{"compound": "YRh4ZnGa2", "space_group": "P4/mmm, no. 123", "method": "r2SCAN", "energy above hull [meV/atom]": 30, "cohesive energy [eV/atom]": 4.88, "states at Fermi level [per eV per atom]": 0.19, "unenhanced Sommerfeld coefficient [mJ/(mol K²)]": 3.68, "density [g/cm³]": 9.85}
{"compound": "CaCuSi2", "space_group": "Cmcm, no. 63", "method": "r2SCAN", "energy above hull [meV/atom]": 39, "cohesive energy [eV/atom]": 4.25, "states at Fermi level [per eV per atom]": 0.26, "unenhanced Sommerfeld coefficient [mJ/(mol K²)]": 2.44, "density [g/cm³]": 3.80}
{"compound": "Fe2MnGa", "space_group": "I4/mmm, no. 139", "method": "r2SCAN", "energy above hull [meV/atom]": 88, "cohesive energy [eV/atom]": 3.90, "states at Fermi level [per eV per atom]": 0.84, "unenhanced Sommerfeld coefficient [mJ/(mol K²)]": 7.88, "density [g/cm³]": 7.69}
{"compound": "Pt9Ga3B4", "space_group": "P-62c", "method": "r2SCAN", "energy above hull [meV/atom]": 0.0, "cohesive energy [eV/atom]": 5.71, "states at Fermi level [per eV per atom]": 0.28, "unenhanced Sommerfeld coefficient [mJ/(mol K²)]": 10.7, "density [g/cm³]": 15.45, "formation energy with spin-orbit coupling [eV/atom]": -0.405}